Within DFT (r2SCAN), Rh2Ir (space group P-3m1) is found to have a hull distance of 9 meV per atom, a cohesion energy of 6.02 eV atom⁻¹, a D(EF) of 1.05 per eV per atom, a bare electronic specific heat coefficient γ of 7.44 mJ/(mol K²), a D_calc of 15.87 g/cc and a ΔHf (incl. SOC) of -0.024 eV atom⁻¹.
LaTi2Co2 (space group I4/mmm) was studied in DFT (r2SCAN), where its hull distance equals 238 meV per atom, its cohesion energy equals 4.64 eV atom⁻¹, its D(EF) equals 0.85 per eV per atom, its bare electronic specific heat coefficient γ equals 10.00 mJ/(mol K²) and its D_calc equals 6.65 g/cc.